## PbZrO3 in R-3
DFT-r2SCAN results
ε_∞ (r2SCAN): 4.52
experiment: PbZrO3 (Pbam): electronic permittivity 4.8